Crystal; Symmetry; Method; Calculated band gap of the monolayer [eV]
SnInSe3; #162; HSE06 hybrid DFT; 1.62
RhGeTe3; R-3; HSE06 hybrid DFT; 1.07
Sn2PoSe6; #12; HSE06 hybrid DFT; 1.47
InYBr6; #5; HSE06 hybrid DFT; 4.12